First-principles data

compound & symmetry & method & result \\
\hline
WAl & P-1, triclinic & r2SCAN & volume of the conventional unit cell (2 atoms) 30.37 Å³ \\
Ti$_{2}$VTe$_{4}$ & P-1, triclinic & PET-OMat-S (machine-learned potential) & unit-cell volume (Z = 1) 168.7 Å³ \\
Cu$_{3}$Se$_{2}$ & R32, rhombohedral & SCAN+rVV10 & cell volume V (hexagonal axes) 245.0 Å³; number of formula units Z 3 \\
Sr$_{2}$NiO$_{3}$Cl & P4/nmm, tetragonal & MACE-MPA-0 (machine-learned potential) & unit cell volume 229.6 Å³; number of atoms in the cell 14 \\
AgSe & Cmcm & r2SCAN & volume of the unit cell (Z = 12) 599.8 Å³ \\
BaSr$_{2}$CoF$_{8}$ & P2/m, monoclinic & r²SCAN+U & cell volume 187.9 Å³; number of atoms in the cell 12 \\
Sc$_{2}$Pd$_{2}$Pb & P4/mbm, tetragonal & SevenNet-0 (machine-learned potential) & unit-cell volume (10 atoms) 201.0 Å³ \\
TlLaS2 & R-3m & r²SCANh & unit cell volume (hexagonal axes) 352.8 Å³; number of formula units Z 3 \\
Ca$_{2}$Zr$_{7}$O$_{16}$ & P-1, triclinic & r2SCAN & unit cell volume (25 atoms) 306.8 Å³; volume per atom 12.27 Å³ \\
PbBi$_{2}$Te$_{4}$ & I-4m2, tetragonal & GFN1-xTB (tight binding) & unit cell volume 452.7 Å³; number of formula units Z 2; volume per atom 32.33 Å³ \\
Ca$_{2}$Pd$_{2}$Li & Immm, orthorhombic & vdW-DF-cx & volume of the unit cell (10 atoms) 209.5 Å³ \\
CsVO(PO$_{4}$) & P2$_{1}$2$_{1}$2$_{1}$, orthorhombic & r²SCAN+U & conventional cell volume 555.5 Å³; number of atoms in the cell 32 \\
GeSi$_{11}$ & Pmm2, orthorhombic & GFN1-xTB (tight binding) & cell volume (Z = 1) 266.0 Å³; volume per atom 22.17 Å³ \\
Mn$_{2}$Au$_{5}$ & C2/m, monoclinic & PBE & unit-cell volume (Z = 2) 238.6 Å³ \\
Pb$_{4}$CdS$_{4}$Se & R3m, rhombohedral & PBEsol & unit cell volume (hexagonal axes) 748.6 Å³; number of atoms in the cell 30 \\
Na2Hg7 & R-3m & r2SCAN & cell volume V (hexagonal axes) 671.2 Å³; number of formula units Z 3 \\
AlTlBi$_{2}$ & I-42d, tetragonal & SevenNet-0 (machine-learned potential) & conventional cell volume 617.3 Å³; number of formula units Z 4 \\
Sn$_{3}$Si$_{2}$Ge$_{2}$C$_{3}$ & Cm, monoclinic & LDA & unit cell volume (Z = 2) 326.7 Å³ \\
BaCuZnGe$_{2}$ & I-4m2, tetragonal & r²SCAN+rVV10 & volume of the conventional unit cell (Z = 2) 203.8 Å³ \\
Li3As & Fm-3m & optB88-vdW & unit cell volume 229.4 Å³; number of atoms in the cell 16 \\
MnIr$_{4}$CuAl$_{2}$ & P4/mmm, tetragonal & PET-OMat-S (machine-learned potential) & unit cell volume 108.8 Å³; number of formula units Z 1 \\
TiNbSi$_{2}$ & Pmc2$_{1}$, orthorhombic & PBEsol & cell volume (8 atoms) 118.5 Å³; volume per atom 14.82 Å³ \\
YZrSiAsS2 & P4/nmm & r2SCAN & unit cell volume (12 atoms) 226.0 Å³ \\
WMo$_{3}$ & P2/m, monoclinic & SCAN & unit cell volume 62.43 Å³; number of formula units Z 1 \\